According to DFT (r2SCAN), InO4P (space group Pnma) (remark: without LO-TO splitting) has a highest optical phonon frequency at Γ of 1152 1/cm.

At the DFT (r2SCAN) level, AuHoIn (space group P-62m) shows a plasma energy ħω_p of 3.5 eV, a Fermi-surface rms of the electron group velocity of 0.58 ×10⁶ m/s, a D(E_F) including both spins of 0.31 per eV per atom, an EPC constant λ of 0.31, a transport EPC parameter of 0.42 and a λ_tr-weighted median phonon energy of 7.3 meV.

At the r2SCAN+rVV10 level, Na3NpPa2Se6 (space group C2/m) shows a Fermi-level DOS projected onto Pa 6d orbitals (per eV per Pa atom) of 0.27, a Fermi-level DOS projected onto Pa 5f orbitals (per eV per Pa atom) of 1.08, a Fermi-level DOS projected onto Np 6d orbitals (per eV per Np atom) of 0.62, a Fermi-level DOS projected onto Np 5f orbitals (per eV per Np atom) of 0.17 and a Fermi-level DOS projected onto Se 4p orbitals (per eV per Se atom) of 0.034.

According to MS-PBEl, AgLaPt (space group P4/nmm) (lattice parameters set to MgLaPt values) has an electronic DOS in a window of about ±0.2 eV centered on the Fermi energy of 0.459 states/eV per atom.

At the r2SCAN+U shifted to the HSE06 gap level, Ni2O5S (space group I41/amd) shows an E_onset (direct absorption, α = 1/μm) of 4.41 eV, a theoretical E_onset − E_g of 0.27 eV, an E_onset (direct absorption, α = 10/μm) of 5.13 eV, an α at 589 nm (direct transitions only) of 0.00 per μm and an ideal solar cell efficiency η (thickness L = 0.5 μm, direct absorption) of 0.0 %.

At the DFT (r2SCAN) level, D1a Ni4W shows a second-order elastic constant C11 of 369 GPa, a second-order elastic constant C12 of 193 GPa, a second-order elastic constant C13 of 223 GPa, a second-order elastic constant C33 of 348 GPa, a second-order elastic constant C44 of 155 GPa and a second-order elastic constant C66 of 123 GPa.

According to r2SCAN+rVV10 with HSE06 band edges, the selenium vacancy in S4SeSr5 (space group C2/m) (in the growth limit that most favours this defect) (remark: further charges may be stable) has a ΔE_f(q = +2) with the Fermi energy at the VBM of -3.83 eV, a ΔE_f(q = +1) with the Fermi energy at the VBM of -2.35 eV and a ΔE_f(q = 0) with the Fermi energy at the VBM of 0.43 eV.

At the DFT (r2SCAN) level, Ba5Rh2 (space group C2/c) shows an occupation n_5p per Ba atom of 6.0, a barium 5p band centre (filled states only, Fermi level at zero) of -14.02 eV, an occupation n_4d per Rh atom of 9.0 and a rhodium 4d band centre (filled states only, Fermi level at zero) of -1.60 eV.